Crystal; Space group; Functional; Result
Sr5Ca2Sn3N2; Cmmm; r²SCAN; "mean Bader effective charge QB of Sr 1.32 e; mean Bader effective charge QB of Ca 1.37 e; mean Bader effective charge QB of Sn -1.75 e; mean Bader effective charge QB of N -2.05 e"
Mn3Fe3(PO4)4; P21; r²SCAN+U; "mean Bader effective charge QB of Mn 1.59 e; mean Bader effective charge QB of Fe 1.53 e; mean Bader effective charge QB of P 3.88 e; mean Bader effective charge QB of O -1.55 e"
PdAl₃; Pnma; r²SCAN; "mean Bader effective charge QB of Pd -3.88 e; mean Bader effective charge QB of Al 1.29 e"
Ni5Pt6In; P2/m; r²SCAN; "mean Bader effective charge QB of Ni 0.42 e; mean Bader effective charge QB of Pt -0.52 e; mean Bader effective charge QB of In 0.99 e"
La₈NiIn₃; P6₃mc; r²SCAN; "mean Bader effective charge QB of La 0.90 e; mean Bader effective charge QB of Ni -1.80 e; mean Bader effective charge QB of In -1.79 e"
NaYSiS₄; P2₁; r²SCAN; "mean Bader effective charge QB of Na 0.89 e; mean Bader effective charge QB of Y 2.05 e; mean Bader effective charge QB of Si 2.71 e; mean Bader effective charge QB of S -1.41 e"
Ca₂Hf₃O₈; C2/m; r²SCAN; "mean Bader effective charge QB of Ca 1.64 e; mean Bader effective charge QB of Hf 2.65 e; mean Bader effective charge QB of O -1.40 e"
Y₅MgAu₄; P4/mmm; r²SCAN; "mean Bader effective charge QB of Y 1.61 e; mean Bader effective charge QB of Mg -0.59 e; mean Bader effective charge QB of Au -1.87 e"
K₃BP₂; C2/c; r²SCAN+rVV10; "mean Bader effective charge QB of K 0.78 e; mean Bader effective charge QB of B -1.18 e; mean Bader effective charge QB of P -0.59 e"
Mn₃Fe₅; Cmmm; r²SCAN; "mean Bader effective charge QB of Mn 0.18 e; mean Bader effective charge QB of Fe -0.11 e"
Zr₄Cu; I4/m; r²SCAN; "mean Bader effective charge QB of Zr 0.34 e; mean Bader effective charge QB of Cu -1.35 e"
MgIn; P4/mmm; r²SCAN; "mean Bader effective charge QB of Mg 1.42 e; mean Bader effective charge QB of In -1.42 e"
MgInGa2; Cmcm; r²SCAN; "mean Bader effective charge QB of Mg 1.50 e; mean Bader effective charge QB of In 0.11 e; mean Bader effective charge QB of Ga -0.81 e"
Ba₂SrReO₆; R3̄; r²SCAN; "mean Bader effective charge QB of Ba 1.59 e; mean Bader effective charge QB of Sr 1.58 e; mean Bader effective charge QB of Re 2.86 e; mean Bader effective charge QB of O -1.27 e"
Tl₃TiSb₃S₈; R3̄m; r²SCAN+rVV10; "mean Bader effective charge QB of Tl 0.63 e; mean Bader effective charge QB of Ti 1.84 e; mean Bader effective charge QB of Sb 1.32 e; mean Bader effective charge QB of S -0.96 e"
Ba₄RhAg₂; C2/m; r²SCAN; "mean Bader effective charge QB of Ba 0.93 e; mean Bader effective charge QB of Rh -1.80 e; mean Bader effective charge QB of Ag -0.95 e"
ordered LaSn₀.₅Si₀.₅; Amm2; r²SCAN; "mean Bader effective charge QB of La 1.27 e; mean Bader effective charge QB of Sn -1.19 e; mean Bader effective charge QB of Si -1.34 e"
ordered K₀.₅Na₀.₅InBr₄; I4̄m2; r²SCAN+rVV10; "mean Bader effective charge QB of K 0.85 e; mean Bader effective charge QB of Na 0.91 e; mean Bader effective charge QB of In 1.47 e; mean Bader effective charge QB of Br -0.59 e"
Sr2MnNi3Ge4; P-4m2; r²SCAN; "mean Bader effective charge QB of Sr 1.36 e; mean Bader effective charge QB of Mn 0.51 e; mean Bader effective charge QB of Ni -0.40 e; mean Bader effective charge QB of Ge -0.51 e"
Hf₂In₂C; R3̄m; r²SCAN; "mean Bader effective charge QB of Hf 1.61 e; mean Bader effective charge QB of In -0.46 e; mean Bader effective charge QB of C -2.31 e"
ErPdGa₂; Cmcm; r²SCAN; "mean Bader effective charge QB of Er 1.60 e; mean Bader effective charge QB of Pd -1.16 e; mean Bader effective charge QB of Ga -0.22 e"
C₁₆H₁₄N₄O₂; P1̄; r²SCAN+rVV10; "mean Bader effective charge QB of C 0.24 e; mean Bader effective charge QB of H 0.16 e; mean Bader effective charge QB of O -1.23 e; mean Bader effective charge QB of N -0.89 e"
Ti₄IrAg; P4/mmm; r²SCAN; "mean Bader effective charge QB of Ti 0.71 e; mean Bader effective charge QB of Ir -1.81 e; mean Bader effective charge QB of Ag -1.04 e"
NiRuSb4; P2/m; r²SCAN; "mean Bader effective charge QB of Ni -0.24 e; mean Bader effective charge QB of Ru -0.42 e; mean Bader effective charge QB of Sb 0.16 e"